Simulation summary

We ran DFT-r2SCAN on CaCr4S8 (space group R-3m) and found that its nearest-neighbour bond length d(Cr–S) is 2.37 angstrom and its nearest-neighbour bond length d(Ca–S) is 2.80 angstrom.

When an ultrathin sheet of HfSSe (two layers, turned 180°, Se over Hf) is calculated with r2SCAN+D3(BJ), the interlayer binding energy E<sub>b</sub> of the two sheets is 0.297 J m-2.